Calculations on ScMnBi$_{2}$ (#164) with DFT (r2SCAN) yield a magnetic moment per formula unit of 4.10 μB.
Calculations on LiY$_{2}$MnS$_{5}$ (#36) with DFT (r2SCAN) yield a magnetic moment per formula unit of 0.00 μB.
Calculations on ThCuAl$_{2}$ (#63) with DFT (r2SCAN) yield a magnetic moment per formula unit of 0.00 μB.
With DFT-LDA, we obtain for Ba$_{2}$CaRuO$_{6}$ (#87) (remark: not the ground state) a magnetic moment per formula unit of 1.48 μB.